DFT results

With r²SCAN, we obtain for ZnMg3O4 (Pm-3m) (at 300 K) a median free path ℓ of the phonons that carry heat of 140 nm, a median group velocity of heat-carrying phonons of 5.3 km/s and a median phonon lifetime (heat-carrying modes) of 19 ps. With r²SCAN, we obtain for double perovskite MgLa2GeO6 (at 300 K) a median free path ℓ of the phonons that carry heat of 5.6 nm, a median group velocity of heat-carrying phonons of 2.6 km/s and a median phonon lifetime (heat-carrying modes) of 2.3 ps. Calculations on Mg3P2 (P42/nmc) (at 300 K) with r²SCAN yield a median free path ℓ of the phonons that carry heat of 62 nm, a median group velocity of heat-carrying phonons of 3.4 km/s and a median phonon lifetime (heat-carrying modes) of 14 ps.